Simulation summary

tetragonal magnesium difluoride (at 6 GPa) was studied in GLLB-SC, where its mean electron effective mass equals 0.60 electron masses.
Within PET-MAD, in a cluster expansion on structures that the potential relaxed and DFT didn't, Th2Sb2AsS (P4mm) (pair: As S) (remark: not scaled to DFT) is found to have a share of antisites at 1000 K by a learned potential's cluster expansion, scaled to DFT of 50 % and an ordering energy by a learned potential's cluster expansion, scaled to DFT of -11 meV per atom.
Si17N21 (C2/m) was studied in DD-r2SCANH, where its calculated band gap equals 4.0 eV.
Within PBEsol, TaNi2Ga (Fm-3m) is found to have an elastic constant C44 of 93.26 GPa and a Poisson's ratio (Hill average) of 0.401.
Within r²SCAN, Sr2LaTe3 (I4/mmm) is found to have a density of 5.34 g/cm³, an energy above competing phases of 32 meV/atom, a cohesive energy of 4.33 eV/atom and a states at Fermi level of 0.34 per eV per atom.
TaPtGa (F-43m) was studied in PBE, where its net magnetic moment equals 0.0 μB per atom.
Within HSE06, samarium dititanate (Fd-3m) (remark: 4f levels left out) is found to have a calculated least direct gap of 4.49 eV. Experiment gives it an optical gap of 3.8 eV (pyrochlore, powder, 298 K, direct, UV-visible absorption Tauc plot).
Within the RPA on formation and cohesion (on PBEsol's orbitals), Ni2Ge (Pnma) is found to have a formation energy by the RPA of -0.28 eV per atom. Experiment gives Ni2Ge (Pnma) a formation enthalpy of -111 kJ/mol.
Within r2SCAN+rVV10, TlTaOCl4 (C2/m) is found to have a volume of 24 Å³ per atom.
a crystal of GaSb with beryllium doping of 10^19.75 per cm³, thermally annealed at 550 °C following 700 °C growth at anion share 0.9 under hydrogen at 10^−0.5 bar was studied in VASP (PBEsol with hybrid band edges) (remark: in holes, at the solubility limit), where its log10 of the doping limit per cm³ equals 20.09.
Po3TeO9 (R-3) was studied in r2SCAN+rVV10, where its density equals 8.43 g/cm³, its energy above competing phases equals 3 meV/atom and its cohesive energy equals 3.84 eV/atom.
Within r²SCAN, CaGeO3 (Imma) is found to have a density-of-states mass of the electrons of 0.43 mₑ, an electron mass in the lightest direction of 0.353 mₑ, an electron mass in the heaviest direction of 0.505 mₑ, an electrons' distance to the next band at their edge of 3.76 eV, a density-of-states mass of the holes of 4.042 mₑ and a hole mass in the lightest direction of 0.857 mₑ.